Simulation summary

cobalt gallium rhodium sulfide (CoGaRhS4) [P4_122] by r2SCAN meta-GGA -> site moments (Co) 0.92 μB, site moments (Rh) 0.06 μB
yttrium zinc antimonide (Y4ZnSb) [F-43m] by r2SCAN meta-GGA -> site moments (Sb) -0.04 μB
Fe-Co compound Fe2Co3 [I4/mmm] by r2SCAN meta-GGA -> site moments (Fe) 3.03 μB
Zr-Cu-Al compound Zr2Cu3Al [P6_3/mmc] by r2SCAN meta-GGA -> site moments (Zr) 0.64 μB, site moments (Cu) 0.07 μB